Crystal  Space group  System  Method  Remark  Result
Al4GeO8  C2/m  interstitial germanium  HSE06 hybrid DFT  further charges may be stable  (4+/2+) level relative to the valence band maximum 1.47 eV; (4+/2+) level's depth below the conduction band minimum 4.48 eV; (2+/0) level relative to the valence band maximum 3.90 eV; (2+/0) level's depth below the conduction band minimum 2.05 eV
InGa7O12  P-1  substitutional nitrogen on the oxygen site, site 2i at 0.46 0.19 0.97  r2SCAN with HSE06 band edges  -  (+/0) level relative to the valence band maximum 1.10 eV; (+/0) level's depth below the conduction band minimum 2.83 eV; (0/-) level relative to the valence band maximum 1.76 eV; (0/-) level's depth below the conduction band minimum 2.18 eV
defect chalcopyrite zinc gallium selenide  -  zinc on the gallium site, site 2b at 0 0 0.5  r2SCAN with HSE06 band edges  further charges may be stable  (0/-) level relative to the valence band maximum 0.49 eV; (0/-) level's depth below the conduction band minimum 2.03 eV
Be2SnSiAs4  I-4  substitutional aluminum on the tin site  HSE06 hybrid DFT  -  (0/-) level relative to the valence band maximum 0.03 eV; (0/-) level's depth below the conduction band minimum 1.28 eV
monoclinic gallium oxide  -  interstitial lithium  HSE06 hybrid DFT  -  (+/0) level relative to the valence band maximum 4.18 eV; (+/0) level's depth below the conduction band minimum 0.03 eV
KTlO2  R-3m  potassium on the thallium site  DD-RSH-CAM  further charges may be stable  (-/2-) level relative to the valence band maximum 2.18 eV; (-/2-) level's depth below the conduction band minimum 0.82 eV
Al6Ge5  R-3c  vacancy on the germanium sublattice, site 18e at 0.35 0 0.25  DD-RSH-CAM  -  (3-/4-) level relative to the valence band maximum 0.59 eV; (3-/4-) level's depth below the conduction band minimum 0.02 eV
brookite (titanium dioxide)  -  substitutional fluorine on the oxygen site, site 8c at 0.18 0.51 0.35  HSE06 hybrid DFT  further charges may be stable  (+/0) level relative to the valence band maximum 3.73 eV; (+/0) level's depth below the conduction band minimum 0.14 eV